{"compound": "S4SnSr3", "space_group": "Pmm2, #25", "method": "r²SCAN", "remark": "signs depend on the cell's orientation", "second-harmonic coefficient (d31) [pm/V]": -242, "second-harmonic coefficient (d33) [pm/V]": -44.8, "second-harmonic coefficient (d32) [pm/V]": -3.56}
{"compound": "zinc-blende GaAs", "space_group": "F-43m", "method": "r²SCAN", "remark": "signs depend on the cell's orientation", "second-harmonic coefficient (d14) [pm/V]": 112}
{"compound": "MgAl10O16", "space_group": "R3m", "method": "r²SCAN", "remark": "signs depend on the cell's orientation", "second-harmonic coefficient (d22) [pm/V]": -0.10, "second-harmonic coefficient (d31) [pm/V]": -0.07, "second-harmonic coefficient (d33) [pm/V]": -0.06}
{"compound": "Zn2SeS", "space_group": "R3m", "method": "r²SCAN", "remark": "signs depend on the cell's orientation", "second-harmonic coefficient (d33) [pm/V]": 18.3, "second-harmonic coefficient (d22) [pm/V]": -12.4, "second-harmonic coefficient (d31) [pm/V]": -8.48}
{"compound": "AlNb3O24P6", "space_group": "R3, #146", "method": "r²SCAN", "remark": "signs depend on the cell's orientation", "second-harmonic coefficient (d33) [pm/V]": -2.00, "second-harmonic coefficient (d11) [pm/V]": -1.35, "second-harmonic coefficient (d22) [pm/V]": 1.12, "second-harmonic coefficient (d31) [pm/V]": 0.83}
{"compound": "wurtzite zinc oxide", "space_group": "P63mc, #186", "method": "r²SCAN", "remark": "signs depend on the cell's orientation", "second-harmonic coefficient (d33) [pm/V]": -23.2, "second-harmonic coefficient (d31) [pm/V]": 9.32}
{"compound": "niobium(V) oxide", "space_group": "P212121, #19", "method": "r²SCAN", "remark": "signs depend on the cell's orientation", "second-harmonic coefficient (d14) [pm/V]": 0.61}
{"compound": "In2MgSe2Te2", "space_group": "C2, #5", "method": "r²SCAN", "remark": "signs depend on the cell's orientation", "second-harmonic coefficient (d16) [pm/V]": -56.6, "second-harmonic coefficient (d23) [pm/V]": 39.2, "second-harmonic coefficient (d14) [pm/V]": -5.19, "second-harmonic coefficient (d22) [pm/V]": -1.45}
{"compound": "BeMgTe2", "space_group": "Pmn21, #31", "method": "r²SCAN", "remark": "signs depend on the cell's orientation", "second-harmonic coefficient (d32) [pm/V]": 10.7, "second-harmonic coefficient (d31) [pm/V]": -7.93, "second-harmonic coefficient (d33) [pm/V]": -0.18}